At the GGA-PBEsol level, perovskite BaZrS3 [Pnma] shows a formation energy of -1.90 eV/atom.
At the r²SCAN level, PdTe3 [R-3m] shows a formation energy of -0.14 eV/atom.
At the r²SCAN level, Zn2Cu3V [P4/mmm] shows a formation energy of -0.04 eV/atom.
According to r²SCAN, Ir2Ca8Sr [C2/m] has a formation energy of -0.20 eV/atom.